CaIrGa₃Al [Pmma] by r2SCAN -> nearest-neighbour Ir–Ga distance 2.38 angstrom, nearest-neighbour Ir–Al distance 2.56 angstrom, nearest-neighbour Ca–Ir distance 2.94 angstrom
cesium hexafluoroaurate [R-3], p-type carriers by HSE06+SOC (remark: The holes are so heavy that they may hop rather than move in bands, which the calculation assumes) -> 600 K Seebeck coefficient when doped to 1e+18 carriers per cubic centimeter 813 μV K⁻¹, 600 K Seebeck coefficient when doped to 1e+19 carriers per cubic centimeter 615 μV K⁻¹, 600 K Seebeck coefficient when doped to 1e+20 carriers per cubic centimeter 416 μV K⁻¹, 600 K Seebeck coefficient when doped to 1e+21 carriers per cubic centimeter 216 μV K⁻¹
ZnBeSi2N4 [Pc] by r2SCAN -> average volume per atom 9.3 Å^3/atom
Al(110) deposited on LiAlSi(110) by r2SCAN+rVV10 (remark: this method failed a lab check: work of separation) -> ideal work of separation 1.24 J/m^2